DFT results

tetragonal SrZr3N4(100) surface (space group I4/mmm, tetragonal) by RPBE (remark: on (100), C next to Zr, H to N, Sr and Zr) → dissociative adsorption barrier of gas-phase CH4 (RPBE) 1.074 eV, CH4 dissociation TS energy (RPBE) 1.07 eV
tetragonal Pt3Ge(101) surface (space group I4/mcm, tetragonal) by RPBE (remark: on (101), next to Pt) → dissociative adsorption barrier of gas-phase CH4 (RPBE) 1.002 eV, CH4 dissociation TS energy (RPBE) 1.00 eV, RPBE dissociative adsorption energy of CH4 (adjacent fragments) 0.41 eV